## AlTaO4 (Pbcn)
DFT-PBE results
cell volume: 247.0 Å³
number of formula units Z: 4

## cubic TiZr₃O (Pm3̄m)
DFT-PBEsol results
cell volume: 87.03 Å³
number of formula units Z: 1

## Y2VIr2Rh (C2/m)
DFT-r2SCAN results
cell volume (12 atoms): 212.8 Å³

## tetragonal InAl₂Rh (I4̄m2)
DFT-r2SCAN results
cell volume (8 atoms): 128.3 Å³

## hexagonal lithium iodide
PBE+D3(BJ) results
cell volume: 124.4 Å³
number of atoms in the cell: 4

## tetragonal Hg₂Ag (I4/mcm)
DFT-PBEsol results
cell volume: 254.5 Å³
number of formula units Z: 4

## ZrB (Cmcm)
DFT-PBEsol results
cell volume (8 atoms): 105.6 Å³

## SrHg2Ga2 (P4/nmm)
DFT-r2SCAN results
cell volume (10 atoms): 238.0 Å³

## hexagonal Sc₂CS (P6₃/mmc)
DFT-r2SCAN results
cell volume (8 atoms): 122.8 Å³
volume per atom: 15.35 Å³

## orthorhombic Ga₂NiCoNd₂ (Pmc2₁)
DFT-PBE results
cell volume: 230.0 Å³
number of atoms in the cell: 12

## LiInS2 (I4/mcm)
DFT-r2SCAN results
cell volume: 333.4 Å³
number of formula units Z: 4
volume per atom: 20.84 Å³

## tetragonal PbAlMn (I4mm)
DFT-r2SCAN results
remark: doubtful: it relaxed to a cell whose proportions differ from the given one's by over 8%
cell volume (Z = 2): 122.5 Å³